Calculated properties

1. SrGaAlTe₄ (space group P4/nbm), evaluated at temperature T = 300 K: r2SCAN+rVV10 median free path (heat carriers) 36 nm, median speed (heat carriers) 1.8 km/s, median lifetime (heat carriers) 18 ps
2. PrPdP (space group P6₃/mmc): r2SCAN mean interband ε2 from 800 to 2500 nm 8.4
3. LiAcPH (space group P4/nmm): HSE06 computed band gap 1.23 eV
4. Ca₂N₂F (space group C2/c): r2SCAN elastic constant (C46) -0.7 GPa
5. C₃H₁₆N₂O₈P₂ (space group C2/c): HSE06 computed least direct gap 7.75 eV, computed band gap with spin-orbit coupling 7.69 eV
6. Yb₂Zn₃Ge₃(100) slab (space group C2/m), terminated by YbZn over Zn: r2SCAN tensile surface stress averaged over directions 1.0 N/m
7. Ba₂CuO₄ (space group I4/mmm): r2SCAN mean Bader basin volume (Ba) 22.6 Å³, mean Bader basin volume (Cu) 7.4 Å³, mean Bader basin volume (O) 12.8 Å³
8. C₁₀H₁₆O₃ (space group P2₁): r2SCAN+rVV10 energy above hull 114 meV/atom, cohesive energy 4.57 eV/atom, density 1.27 g/cm³